{"formula": "orthorhombic Ba2Sr2PBr5", "sg": "Immm", "xc": "HSE06 hybrid DFT", "mean distance from Ba to its 6 nearest neighbours [Å]": 3.289}
{"formula": "orthorhombic BaIn2Te2S2", "sg": "Cccm", "xc": "r²SCAN+rVV10", "energy above hull [meV/atom]": 46, "cohesive energy [eV/atom]": 3.77, "density [g/cm³]": 4.88, "formation energy with spin-orbit coupling [eV/atom]": -1.098}
{"formula": "KCu(CO3)2", "sg": "R-3", "xc": "r2SCAN meta-GGA", "mean Bader basin volume (K) [Å³]": 19.6, "mean Bader basin volume (Cu) [Å³]": 7.8, "mean Bader basin volume (C) [Å³]": 3.2, "mean Bader basin volume (O) [Å³]": 14.1}
{"formula": "orthorhombic Na3I2Cl", "sg": "Immm", "xc": "r²SCAN + SOC", "valence spin splitting [meV]": 0.00, "valence spin splitting coefficient α [eV Å]": 0.00, "conduction spin splitting [meV]": 0.00, "conduction spin splitting coefficient α [eV Å]": 0.00}